First-principles data

Ag2O5S [C2/m, #12]
functional: DFT-r2SCAN
ΔE_hull: 89 meV/atom
atomisation energy per atom: 3.64 eV per atom
crystallographic density Dx: 4.64 g/cm³

ScCuKCl6 [C2, #5]
functional: r²SCAN+rVV10
ΔE_hull: 27 meV/atom
atomisation energy per atom: 3.79 eV per atom
crystallographic density Dx: 2.52 g/cm³

Cs2Ge3Br8 [C2/m, #12]
functional: r²SCAN+rVV10
ΔE_hull: 81 meV/atom
atomisation energy per atom: 2.97 eV per atom
crystallographic density Dx: 3.89 g/cm³

MoVFeO7 [P-1, #2]
functional: r²SCAN+U
ΔE_hull: 7 meV/atom
crystallographic density Dx: 3.63 g/cm³

O [Fmmm, #69]
functional: r²SCAN+rVV10
ΔE_hull: 0.0 meV/atom
atomisation energy per atom: 2.94 eV per atom
crystallographic density Dx: 1.94 g/cm³
experiment: O (cubic, Pm-3n): cohesive energy = 2.6 eV per atom; O2 (solid): density = 1.33 g/cm³ (55 K, from structural data)

Sn2CrF6 [C2/c, #15]
functional: r²SCAN+U+rVV10
ΔE_hull: 127 meV/atom
crystallographic density Dx: 5.10 g/cm³
DFT+SOC formation energy: -2.432 eV per atom

Tl5Br4F [I4/mmm]
functional: r²SCAN+rVV10
ΔE_hull: 91 meV/atom
atomisation energy per atom: 2.91 eV per atom
crystallographic density Dx: 6.95 g/cm³
DFT+SOC formation energy: -0.966 eV per atom

DyNd2Tl3S6 [C2/m, #12]
functional: r²SCAN+rVV10
remark: 4f levels left out
ΔE_hull: 3 meV/atom
crystallographic density Dx: 6.45 g/cm³
DFT+SOC formation energy: -1.662 eV per atom

SbSe2 [Cm]
functional: r²SCAN+rVV10
ΔE_hull: 87 meV/atom
atomisation energy per atom: 2.89 eV per atom
crystallographic density Dx: 5.55 g/cm³
DFT+SOC formation energy: -0.150 eV per atom

C32H30Fe2N4O2 [P-1, #2]
functional: r²SCAN+rVV10
ΔE_hull: 214 meV/atom
atomisation energy per atom: 5.06 eV per atom
crystallographic density Dx: 1.67 g/cm³

PdRbCsH2 [R3m, #160]
functional: r²SCAN+rVV10
ΔE_hull: 28 meV/atom
atomisation energy per atom: 2.42 eV per atom
crystallographic density Dx: 3.64 g/cm³

Bi2CuPtO6 [P21/c]
functional: r²SCAN+U
ΔE_hull: 71 meV/atom
crystallographic density Dx: 9.85 g/cm³
DFT+SOC formation energy: -0.963 eV per atom

KMgZnBr5 [C2/c]
functional: r²SCAN+rVV10
ΔE_hull: 26 meV/atom
atomisation energy per atom: 2.98 eV per atom
crystallographic density Dx: 3.71 g/cm³

Ag3FrO2 [P-3m1, #164]
functional: r²SCAN+rVV10
ΔE_hull: 73 meV/atom
crystallographic density Dx: 6.67 g/cm³
DFT+SOC formation energy: -0.437 eV per atom

EuCa3N2I2 [Pm, #6]
functional: DFT-r2SCAN
ΔE_hull: 12 meV/atom
atomisation energy per atom: 3.94 eV per atom
crystallographic density Dx: 4.92 g/cm³
DFT+SOC formation energy: -1.364 eV per atom

HgAg2Li2F6 [C2/m, #12]
functional: DFT-r2SCAN
ΔE_hull: 68 meV/atom
atomisation energy per atom: 3.28 eV per atom
crystallographic density Dx: 6.24 g/cm³
DFT+SOC formation energy: -1.940 eV per atom